With LDA, we obtain for NbNO in C2/m, No. 12 a unit cell volume (Z = 8) of 317.6 Å³. With PBEsol, we obtain for ZrNb3C4 in Pm-3m, No. 221 a cell volume (Z = 1) of 91.13 Å³. Calculations on BeAg2I2Br2 in Fmm2 with PBEsol yield a unit cell volume of 854.3 Å³ and a number of formula units Z of 4. Calculations on SrPd2Ga in P63/mmc, No. 194 with r2SCAN yield a unit cell volume (8 atoms) of 174.6 Å³. Calculations on 4H-Ag in P63/mmc, No. 194 with CHGNet 0.3.0 (machine-learned potential) yield a unit cell volume (4 atoms) of 71.94 Å³. Calculations on BaBiCuF7 in P4/nmm, No. 129 with r2SCAN yield a unit cell volume (20 atoms) of 288.6 Å³. With r2SCAN, we obtain for YScMgAg in P4mm a cell volume V (4 atoms) of 94.20 Å³. Calculations on rock-salt KI with r2SCAN+rVV10 yield a cell volume V of 345.0 Å³, a number of formula units Z of 4 and a volume per atom of 43.13 Å³. Calculations on TiW3 in R-3m, No. 166 with PBEsol yield a unit cell volume (hexagonal axes, 12 atoms) of 186.9 Å³. Calculations on In5GaS8 in I-4, No. 82 with r2SCAN+D3(BJ)-ATM yield a volume of the conventional unit cell of 644.2 Å³ and a number of formula units Z of 2. Calculations on Sc4BiTe3 in Pmm2, No. 25 with PET-OMat-S (machine-learned potential) yield a volume of the conventional unit cell (8 atoms) of 212.1 Å³. Calculations on Zr4Al3C6 in P-6m2, No. 187 with r2SCAN yield a cell volume V (13 atoms) of 162.1 Å³ and a volume per atom of 12.47 Å³. Calculations on YAlC in Cmcm with r2SCAN yield a unit cell volume (Z = 4) of 215.0 Å³. Calculations on Ti2PSb in P63/mmc with LDA yield a conventional cell volume (8 atoms) of 136.1 Å³. Calculations on AuGePSe in R3m, No. 160 with OFR2 yield a unit cell volume (hexagonal axes) of 270.4 Å³, a number of formula units Z of 3 and a volume per atom of 22.54 Å³. Calculations on CaCu2Al4 in Pnma, No. 62 with r2SCAN yield a cell volume (28 atoms) of 485.8 Å³ and a volume per atom of 17.35 Å³. With r2SCAN, we obtain for fergusonite LaNbO4 in C2/c a conventional cell volume of 335.8 Å³, a number of atoms in the cell of 24 and a volume per atom of 13.99 Å³. Calculations on Ca4H7F in P-43m, No. 215 with r2SCAN yield a unit-cell volume (12 atoms) of 159.7 Å³. With PET-OMat-S (machine-learned potential), we obtain for Ti5Ga2N3 in R-3m a unit cell volume (hexagonal axes) of 373.9 Å³ and a number of atoms in the cell of 30. With r2SCAN, we obtain for Ba2ZnBiSb in Cmc21, No. 36 a volume of the conventional unit cell (Z = 4) of 752.7 Å³. Calculations on LaNiGe in P4/nmm, No. 129 with r2SCAN yield a cell volume V of 125.7 Å³, a number of formula units Z of 2 and a volume per atom of 20.95 Å³. With r2SCAN+rVV10, we obtain for BaPbS2 in Amm2, No. 38 a unit cell volume of 944.6 Å³ and a number of formula units Z of 8. With HSE06, we obtain for HfFeIrGa in F-43m, No. 216 a cell volume V (Z = 4) of 233.3 Å³ and a volume per atom of 14.58 Å³. With PBEsol, we obtain for Cd5ZnSe3Te3 in P3m1, No. 156 a unit cell volume of 360.6 Å³ and a number of formula units Z of 1.